DFT results

Formula, Functional, Work of separation (WoS) [J m⁻²], Shortest interatomic distance across the interface [Å], Dipole-induced potential shift at the interface [eV]
Pnma BiCuS2(001) on an I4/mmm SnF4(001) substrate, r²SCAN+rVV10, 0.237, 2.97, -1.55